Calculated properties

Li3Sn5Sr2 (Ibam) was studied in DFT-r2SCAN, where its magnetic moment per formula unit equals 0.00 μB.

Within r²SCAN+rVV10, BaBiBr (I4/mmm) is found to have a net moment of 0.00 μB/formula unit.

Within DFT-r2SCAN, MnPW (P2_1/m) is found to have a magnetic moment of 0.00 μB/formula unit.

Within DFT-r2SCAN, SnV4O12 (C2) is found to have a total magnetic moment per formula unit of 0.00 μB.

manganese disulphide (MnS2) (R-3m) was studied in vdW-DF2 (remark: other calculations of this phase find no net moment), where its total spin moment equals 2.95 μB per formula unit.

Within DFT-r2SCAN, B2C2Sr (P4/mbm) is found to have a M_tot of 0.00 μB per formula unit.

Within DFT-PBE, nickel(III) chloride (NiCl3) (R-3c) is found to have a magnetic moment of 1.0 μB/formula unit.

F7MnTlV (Cmcm) was studied in DFT-r2SCAN (remark: another spin order may be lower), where its magnetic moment equals 6.0 μB per formula unit.

Within WC, NbO10VW2 (C2) (remark: another spin order may be lower) is found to have a magnetic moment of 2.00 μB/formula unit.

Within DFT-PBE, TcZnZr (Cmcm) is found to have a magnetic moment of 0.00 μB per formula unit.

Within DFT-r2SCAN, BBeW (I4_1md) is found to have a magnetic moment per formula unit of 0.00 μB.

CsCu4F12Rb (C2) was studied in r²SCAN+U+rVV10, where its total magnetic moment per formula unit equals 0.00 μB.